Computed values

Fe3CuNi2Ge2 (Fmmm, No. 69) | PET-OMat-S (machine-learned potential) | cell volume (Z = 4) 380.7 Å³
GaAlNAs (Pm) | PET-OMat-S (machine-learned potential) | cell volume 131.8 Å³ | number of formula units Z 2
Gd3Au3As4 (I-43d, No. 220) | PBE+U | unit cell volume 892.4 Å³ | number of atoms in the cell 40
B2 ZrRu (Pm-3m) | DFT (PBEsol) | unit cell volume (2 atoms) 33.72 Å³
FeNiCuGe2 (Pmma, No. 51) | r2SCAN meta-GGA | volume of the conventional unit cell (10 atoms) 131.2 Å³
AgAlTe2 (R3m) | MACE-MPA-0 (machine-learned potential) | cell volume (hexagonal axes) 383.5 Å³ | number of formula units Z 3
Ba4TiGe3O12 (P1, No. 1) | HSE06 hybrid DFT | unit cell volume 346.0 Å³ | number of formula units Z 1
LuNi3Cu2 (P6/mmm, No. 191) | N12 | conventional cell volume (6 atoms) 80.14 Å³
RaCe2FeS5 (I4/mcm, No. 140) | r2SCAN meta-GGA | cell volume V (Z = 4) 873.0 Å³ | volume per atom 24.25 Å³
SrCoWO6 (C2) | r²SCAN+U | cell volume 236.9 Å³ | number of formula units Z 2
NaFeAl4O8 (P2/m, No. 10) | r²SCAN+U | unit cell volume 545.4 Å³ | number of formula units Z 4 | volume per atom 9.740 Å³
Ag2RhGa (P4/mmm) | r2SCAN meta-GGA | cell volume 62.12 Å³ | number of formula units Z 1